DFT results

| Compound | Symmetry | System | Theory | Remark | Result |
|---|---|---|---|---|---|
| Mg2ZnCrN4 | I-42m | electrons | r²SCAN + spin-orbit coupling | The undoped crystal's own electrons and holes change the coefficient by 10 μV/K or more up to 10¹⁸ per cm³ at 900 K, and the second set's often at heavier doping and lower temperature too. Those values hang on the gap, and on giving electrons and holes the same relaxation time. r2SCAN usually makes a gap too narrow. HSE06 gives these bands a gap of 1.91 eV | maximum PF/τ at room temperature 6.0 ×10¹⁰ W/(m K² s); maximum PF/τ at 600 K 18 ×10¹⁰ W/(m K² s); maximum PF/τ at 900 K 30 ×10¹⁰ W/(m K² s) |
| Ca₃O₇Si₂ | Ima2 | hole carriers | HSE06 + spin-orbit coupling | The holes are so heavy that they may hop rather than move in bands, which the calculation assumes | maximum PF/τ at room temperature 4.8 ×10¹⁰ W/(m K² s); maximum PF/τ at 600 K 6.6 ×10¹⁰ W/(m K² s); maximum PF/τ at 900 K 7.4 ×10¹⁰ W/(m K² s) |
| ClLi₄N | R3̄m | electron carriers | r²SCAN + spin-orbit coupling | - | maximum PF/τ at room temperature 8.7 ×10¹⁰ W/(m K² s); maximum PF/τ at 600 K 26 ×10¹⁰ W/(m K² s); maximum PF/τ at 900 K 50 ×10¹⁰ W/(m K² s) |
| Mg5Te4S | I-4m2 | electrons | r²SCAN + spin-orbit coupling | - | peak relaxation-time-normalized power factor at room temperature with S at least 100 μV K⁻¹ in absolute value 2.0 ×10¹⁰ W/(m K² s); peak relaxation-time-normalized power factor at 600 K with S at least 100 μV K⁻¹ in absolute value 5.2 ×10¹⁰ W/(m K² s); peak relaxation-time-normalized power factor at 900 K with S at least 100 μV K⁻¹ in absolute value 13 ×10¹⁰ W/(m K² s) |
| AgBiO2 | P21/m | electrons | HSE06 + spin-orbit coupling | - | peak relaxation-time-normalized power factor at room temperature with S at least 100 μV K⁻¹ in absolute value 2.9 ×10¹⁰ W/(m K² s); peak relaxation-time-normalized power factor at 600 K with S at least 100 μV K⁻¹ in absolute value 7.9 ×10¹⁰ W/(m K² s); peak relaxation-time-normalized power factor at 900 K with S at least 100 μV K⁻¹ in absolute value 19 ×10¹⁰ W/(m K² s) |
| C₄H₈BNaO₄ | C2/c | hole carriers | HSE06 + spin-orbit coupling | - | maximum PF/τ at room temperature 8.1 ×10¹⁰ W/(m K² s); maximum PF/τ at 600 K 12 ×10¹⁰ W/(m K² s); maximum PF/τ at 900 K 12 ×10¹⁰ W/(m K² s) |
| BaS₂Zn | Pnma | hole carriers | r²SCAN + spin-orbit coupling | - | maximum PF/τ at room temperature 8.4 ×10¹⁰ W/(m K² s); maximum PF/τ at 600 K 21 ×10¹⁰ W/(m K² s); maximum PF/τ at 900 K 33 ×10¹⁰ W/(m K² s) |
| K3Na(SO4)2 | P-3m1 | holes | HSE06 + spin-orbit coupling | The holes are so heavy that they may hop rather than move in bands, which the calculation assumes | maximum PF/τ at room temperature 18 ×10¹⁰ W/(m K² s); maximum PF/τ at 600 K 19 ×10¹⁰ W/(m K² s); maximum PF/τ at 900 K 18 ×10¹⁰ W/(m K² s) |
| chalcopyrite AlLiTe₂ | - | electron carriers | r²SCAN + spin-orbit coupling | - | maximum PF/τ at room temperature 10 ×10¹⁰ W/(m K² s); maximum PF/τ at 600 K 37 ×10¹⁰ W/(m K² s); maximum PF/τ at 900 K 66 ×10¹⁰ W/(m K² s) |
| Cu₂GaInTe₄ | I4̄ | electron carriers | r²SCAN + spin-orbit coupling | The undoped crystal's own electrons and holes change the coefficient by 10 μV/K or more up to 10¹⁸ per cm³ at 900 K, and the second set's often at heavier doping and lower temperature too. Those values hang on the gap, and on giving electrons and holes the same relaxation time. r2SCAN usually makes a gap too narrow. HSE06 gives these bands a gap of 1.00 eV | peak relaxation-time-normalized power factor at room temperature with S at least 100 μV K⁻¹ in absolute value 1.0 ×10¹⁰ W/(m K² s); peak relaxation-time-normalized power factor at 600 K with S at least 100 μV K⁻¹ in absolute value 30 ×10¹⁰ W/(m K² s) |
| CuNa₅O₂S | P4/mmm | hole carriers | r²SCAN + spin-orbit coupling | The holes are so heavy that they may hop rather than move in bands, which the calculation assumes | maximum PF/τ at room temperature 5.8 ×10¹⁰ W/(m K² s); maximum PF/τ at 600 K 7.3 ×10¹⁰ W/(m K² s); maximum PF/τ at 900 K 6.3 ×10¹⁰ W/(m K² s) |
| ClErH | R3̄m | electron carriers | r²SCAN + spin-orbit coupling | The undoped crystal's own electrons and holes change the coefficient by 10 μV/K or more up to 10²¹ per cm³ at 300 K, up to 10²¹ at 600 K and up to 10²¹ at 900 K, and the second set's often at heavier doping and lower temperature too. Those values hang on the overlap, and on giving electrons and holes the same relaxation time. r2SCAN can close a real gap. In the DFT code and without spin-orbit coupling, HSE06 gives these bands no gap | maximum PF/τ at room temperature 3.4 ×10¹⁰ W/(m K² s); maximum PF/τ at 600 K 9.7 ×10¹⁰ W/(m K² s); maximum PF/τ at 900 K 15 ×10¹⁰ W/(m K² s) |